r2SCAN+rVV10 run on TaAgSe3 (#62) finished: mass per unit volume = 7.10 g cm⁻³, energy relative to competing phases = 62 meV atom⁻¹, crystal binding energy relative to isolated atoms = 4.48 eV/atom